| crystal | space group | theory | result |
|---|---|---|---|
| orthorhombic DyPtAu | Cmcm | DFT (r2SCAN) | shear modulus 38 GPa; Young's modulus 103 GPa |
| Ba2HfSe2S2 | I4/mmm | r2SCAN+rVV10 | shear modulus 32.0 GPa; Young's modulus 81.4 GPa; Poisson ratio 0.27; density 5.62 g/cm³; hydrostatic bulk modulus 59.6 GPa; universal anisotropy index 0.74 |
| tetragonal La₂PbTe | P4/mmm | r2SCAN+rVV10 | shear modulus 28 GPa; Young's modulus 71 GPa |
| BaMg5As4 | P-3m1 | DFT (r2SCAN) | shear modulus 27.8 GPa; Young's modulus 71.1 GPa; Poisson ratio 0.28; density 3.86 g/cm³; hydrostatic bulk modulus 53.7 GPa; universal anisotropy index 0.70 |
| cubic Sr₃Zn₄Al₄ | I4̄3m | DFT (r2SCAN) | shear modulus 28.4 GPa; Young's modulus 71.6 GPa; Poisson ratio 0.26; density 4.13 g/cm³; hydrostatic bulk modulus 49.8 GPa; universal anisotropy index 0.69 |
| tetragonal La₂ScRh₄As₃ | P4̄m2 | DFT (r2SCAN) | shear modulus 42.3 GPa; Young's modulus 115 GPa; Poisson ratio 0.36; density 8.41 g/cm³; hydrostatic bulk modulus 133 GPa; universal anisotropy index 0.57 |
| chalcopyrite CuGaS2 | I-42d | DFT (r2SCAN) | shear modulus 39 GPa; Young's modulus 103 GPa |
| monoclinic NiVO₄ | Cm | r2SCAN+U | shear modulus 52.3 GPa; Young's modulus 137 GPa; Poisson ratio 0.31; density 4.86 g/cm³; hydrostatic bulk modulus 99.8 GPa; universal anisotropy index 4.3 |
| orthorhombic Nb₂PtAu₂ | Immm | DFT (r2SCAN) | shear modulus 75.4 GPa; Young's modulus 201 GPa; Poisson ratio 0.34; density 15.3 g/cm³; hydrostatic bulk modulus 204 GPa; universal anisotropy index 1.9 |
| ZnIn2Se4 | I-4 | DFT (r2SCAN) | shear modulus 19 GPa; Young's modulus 49 GPa |
| rhodochrosite (MnCO₃) | R3̄c | r2SCAN+U | shear modulus 47 GPa; Young's modulus 124 GPa |
| orthorhombic MgZr₃Al | Cmcm | DFT (r2SCAN) | shear modulus 31.6 GPa; Young's modulus 84.3 GPa; Poisson ratio 0.33; density 5.03 g/cm³; hydrostatic bulk modulus 84.4 GPa; universal anisotropy index 7.2 |